Computed values

crystal, symmetry, measured, method, result
hexagonal Ti₁₀Ga₃Sb₃, P-62m, -, r2SCAN, D_calc 6.23 g/cc; formation energy with respect to competing phases 48 meV atom⁻¹; energy of cohesion 4.48 eV/atom; electronic DOS g(E_F) 0.61 per eV per atom
ZrTi3Co4Si4, I4mm, -, r2SCAN, D_calc 5.926 g/cc; mean NN distance 2.402 Å; lattice parameter a 5.146 Å; cell parameter along the c axis 12.34 Å; Zr–neighbour distance averaged over the 9 closest atoms 2.722 Å; Ti–neighbour distance averaged over the 9 closest atoms 2.681 Å
hexagonal HfTi₂SbN₂, P6₃/mmc, -, PBEsol, D_calc 8.88 g/cc; formation energy with respect to competing phases 113 meV atom⁻¹; electronic DOS g(E_F) 0.64 per eV per atom
hexagonal LaCo₃CuC, P6/mmm, -, r2SCAN, D_calc 8.57 g/cc; formation energy with respect to competing phases 125 meV atom⁻¹; energy of cohesion 4.96 eV/atom; electronic DOS g(E_F) 0.31 per eV per atom
amorphous silicon lanthanum aluminum oxide (Si₀.₅₃La₀.₂₉Al₀.₁₈O₁.₇₆₅), -, -, a learned potential, mass density ρ_m 3.652 g/cc; atomic density 68.890 atoms/nm³; mean cation co-ordination number 4.924
tetragonal BiSc₄Te₃, I4/mmm, -, r2SCAN+rVV10, D_calc 6.27 g/cc; formation energy with respect to competing phases 56 meV atom⁻¹; energy of cohesion 4.55 eV/atom; electronic DOS g(E_F) 0.62 per eV per atom
AuAl, P21/m, density = 10.7 g/cm³ (monoclinic B31), PBEsol, D_calc 11.02 g/cc; formation energy with respect to competing phases -15 meV atom⁻¹; electronic DOS g(E_F) 0.23 per eV per atom
Ca2Co3Au, R-3m, -, r2SCAN, D_calc 7.339 g/cc; mean NN distance 2.717 Å; lattice parameter a 5.053 Å; cell parameter along the c axis 13.93 Å; mean distance d_avg of the 6 nearest atoms from the Co site 2.598 Å
tetragonal Y₅Bi₄Te₅, I4/mmm, -, r2SCAN+rVV10, D_calc 7.51 g/cc; formation energy with respect to competing phases 17 meV atom⁻¹; energy of cohesion 4.44 eV/atom; electronic DOS g(E_F) 0.21 per eV per atom
amorphous silicon aluminum titanium oxide (Si₀.₅₃Al₀.₃₉Ti₀.₀₈O₁.₈₀₅), -, -, a learned potential, mass density ρ_m 2.441 g/cc; atomic density 70.944 atoms/nm³; mean cation co-ordination number 4.143
orthorhombic SrSnO₃, Pnma, "density = 6.434 g/cm³ (perovskite, from unit-cell volume)", r2SCAN, D_calc 6.37 g/cc; formation energy with respect to competing phases -39 meV atom⁻¹; energy of cohesion 5.20 eV/atom
monoclinic CsRb₂Ag₂GaSeS₃, P2₁/c, -, r2SCAN, D_calc 3.93 g/cc; formation energy with respect to competing phases 26 meV atom⁻¹; energy of cohesion 3.19 eV/atom
hexagonal Nb₂Ni₃Ga, P6₃/mmc, -, r2SCAN, D_calc 8.96 g/cc; formation energy with respect to competing phases 23 meV atom⁻¹; energy of cohesion 5.28 eV/atom; electronic DOS g(E_F) 0.90 per eV per atom
rhombohedral CaMg₃Rh₇P₆, R-3m, -, r2SCAN, D_calc 6.81 g/cc; formation energy with respect to competing phases 54 meV atom⁻¹; energy of cohesion 4.74 eV/atom; electronic DOS g(E_F) 0.30 per eV per atom
Ce3Al, P63/mmc, "density = 6.342 g/cm³ (hexagonal, X-ray density)", r2SCAN, D_calc 7.03 g/cc
SrLa2Al3O9, P-3m1, -, r2SCAN, D_calc 6.01 g/cc; formation energy with respect to competing phases 25 meV atom⁻¹; energy of cohesion 6.43 eV/atom; electronic DOS g(E_F) 0.36 per eV per atom